DFT results

Q: What does PBEsol give for La3MnAl2O9 (P4/mmm) (remark: another spin order may be lower)?
A: The magnetic moment per formula unit is 3.78 μB.

Q: What does r2SCAN+U give for YbCoB5O10 (P21/c) (remark: the magnetic order is undecided)?
A: The magnetic moment per formula unit is 0.00 μB.

Q: What does r2SCAN+rVV10 give for Ba2SrPb2Sn4 (C2/m)?
A: The magnetic moment per formula unit is 0.00 μB.

Q: What does r²SCAN give for YSc7B16 (P6/mmm)?
A: The magnetic moment per formula unit is 0.00 μB.

Task: estimate the r2SCAN+U result for CaMnF4 (I4/mcm).
Answer: magnetic moment per formula unit 0.00 μB

Q: What does r2SCAN+rVV10 give for La6Ge2I5Br2 (C2/m)?
A: The magnetic moment per formula unit is 0.00 μB.

Task: estimate the r2SCAN+rVV10 result for stage-1 rubidium graphite.
Answer: magnetic moment per formula unit 0.00 μB

Q: What does r2SCAN+rVV10 give for LiBiCl4 (I41/a)?
A: The magnetic moment per formula unit is 0.00 μB.

Q: What does r²SCAN give for Ga2TaO5 (P-3m1)?
A: The magnetic moment per formula unit is 0.00 μB.

Task: estimate the r²SCAN result for Th2Pt3Te (P4mm).
Answer: magnetic moment per formula unit 0.00 μB

Task: estimate the r²SCAN result for IrCo2 (P-3m1) (remark: not the ground state).
Answer: magnetic moment per formula unit 4.31 μB

Task: estimate the r²SCAN result for Hf2MnAl3 (R-3m).
Answer: magnetic moment per formula unit 0.00 μB

Q: What does PBEsol+SOC give for MgReS4 (Cmmm) (remark: another spin order may be lower)?
A: The magnetic moment per formula unit is 0.68 μB.

Task: estimate the r2SCAN+rVV10 result for Nb2Mn3Al (P63/mmc).
Answer: magnetic moment per formula unit 0.00 μB

Task: estimate the r²SCAN result for pyroxene-type BiGaO3.
Answer: magnetic moment per formula unit 0.00 μB

Q: What does r²SCAN give for CuMnO2 (C2/m)?
A: The magnetic moment per formula unit is 0.00 μB.